Calculated properties

- Au2Zn2Sn in I4/mmm: r2SCAN meta-GGA mean imaginary relative permittivity ε″ due to interband transitions in the 800–2500 nm range 59.1, average C<sub>abs</sub>/V of a small sphere in water (λ = 700–1350 nm) 2.2 μm² per μm³, average C<sub>abs</sub>/V of a small sphere in water (λ = 400–700 nm) 10.9 μm² per μm³